Simulation summary

Q: What does r²SCAN give for Ta₃C₂ [R3̄m]?
A: The unit cell volume (hexagonal axes) is 190.7 Å³, the number of atoms in the cell is 15 and the volume per atom is 12.71 Å³.

Task: estimate the r²SCAN result for Cd₂SeS [Pmc2₁].
Answer: unit cell volume 217.2 Å³ and number of atoms in the cell 8

Task: estimate the LDA result for AlBSb₂ [P4̄m2].
Answer: unit cell volume (Z = 2) 182.5 Å³

Task: estimate the r²SCAN result for W4Co11Al5 [I4/m].
Answer: unit cell volume 493.6 Å³ and number of formula units Z 2

Q: What does MS2 give for Ba6SbB3S12 [P21/c]?
A: The unit cell volume (Z = 4) is 2271 Å³ and the volume per atom is 25.81 Å³.

Q: What does r²SCAN give for Ta2CuZn3 [R-3m]?
A: The unit cell volume (hexagonal axes) is 256.9 Å³ and the number of formula units Z is 3.

Q: What does r²SCAN give for KGa₂Mo₆N₉ [P6̄m2]?
A: The unit cell volume is 188.5 Å³ and the number of atoms in the cell is 18.

Q: What does r²SCAN give for Mn₄NH₃ [Pm3̄m]?
A: The unit cell volume is 64.24 Å³ and the number of formula units Z is 1.

Task: estimate the r²SCAN result for Cs3AlF6 [I4/mmm].
Answer: unit cell volume (Z = 2) 401.6 Å³

Q: What does PBEsol give for MnFeInGa [Pmmm]?
A: The unit cell volume (Z = 1) is 57.13 Å³ and the volume per atom is 14.28 Å³.

Task: estimate the PET-MAD-S 1.6 (machine-learned potential) result for Ca₂AgCuP₂ [P6̄m2].
Answer: unit cell volume (6 atoms) 118.2 Å³

Q: What does LDA give for Sr₃CaF₈ [Pm3̄m]?
A: The unit cell volume (12 atoms) is 173.5 Å³ and the volume per atom is 14.45 Å³.

Task: estimate the r²SCAN result for Mg₅Au₄Sn [P4/mmm].
Answer: unit cell volume 187.2 Å³, number of atoms in the cell 10 and volume per atom 18.72 Å³

Q: What does r²SCAN give for BaSr2Fe2PbO9 [P-3m1]?
A: The unit cell volume (15 atoms) is 191.8 Å³.

Q: What does r²SCAN give for AgMn2GaSe4 [I-42m] (remark: not the ground state)?
A: The unit cell volume is 403.2 Å³ and the number of atoms in the cell is 16.

Q: What does rev-vdW-DF2 give for antifluorite Li₂S [Fm3̄m]?
A: The unit cell volume is 184.7 Å³ and the number of formula units Z is 4.

Q: What does r²SCAN give for Ta₄Mo₂C₃ [P3m1]?
A: The unit cell volume is 120.1 Å³, the number of atoms in the cell is 9 and the volume per atom is 13.34 Å³.

Task: estimate the PET-OMat-S (machine-learned potential) result for Pb₃SSeTe [I4mm].
Answer: unit cell volume 376.2 Å³ and number of formula units Z 2

Task: estimate the PBE+D3(BJ) result for SnOS [P4/nmm].
Answer: unit cell volume (6 atoms) 94.03 Å³ and volume per atom 15.67 Å³

Task: estimate the PBEsol result for AlPb2NbO6 [Amm2].
Answer: unit cell volume 243.2 Å³ and number of formula units Z 2

Task: estimate the MACE-MPA-0 (machine-learned potential) result for BaSr₂Mg [P4mm].
Answer: unit cell volume 191.4 Å³ and number of formula units Z 1

Task: estimate the MACE-MPA-0 (machine-learned potential) result for Ti₃CoPt₂Si₃ [P3m1].
Answer: unit cell volume (Z = 1) 148.2 Å³ and volume per atom 16.47 Å³

Task: estimate the r²SCAN result for Zr₂TaVN₄ [P3m1].
Answer: unit cell volume 86.44 Å³ and number of atoms in the cell 8

Task: estimate the r²SCAN result for Ru2CuAl3 [Cmmm].
Answer: unit cell volume 157.3 Å³, number of formula units Z 2 and volume per atom 13.11 Å³

Task: estimate the PBEsol result for MnSe [P63/mmc] (remark: not the ground state).
Answer: unit cell volume 69.20 Å³ and number of atoms in the cell 4

Q: What does r²SCAN give for SrAu₅Al [I4̄m2]?
A: The unit cell volume is 274.4 Å³ and the number of atoms in the cell is 14.

Q: What does PBEsol give for Li₃GaN₂ [Ia3̄]?
A: The unit cell volume is 872.8 Å³ and the number of atoms in the cell is 96.

Task: estimate the r²SCAN+D3(BJ) result for Al2Mo4W [R3m].
Answer: unit cell volume (hexagonal axes, 21 atoms) 320.2 Å³

Task: estimate the rigid-ion Morse (force field) result for perovskite MgGeO3 [Pnma].
Answer: unit cell volume (Z = 4) 187.9 Å³

Q: What does PBE+U give for NaLiNi₂F₇ [C2/m]?
A: The unit cell volume (Z = 4) is 541.2 Å³.

Q: What does PET-OMat-S (machine-learned potential) give for bixbyite Ga₂O₃?
A: The unit cell volume (80 atoms) is 834.6 Å³.

Task: estimate the r²SCAN result for YSc₂AuC [P4/mmm].
Answer: unit cell volume 97.45 Å³ and number of formula units Z 1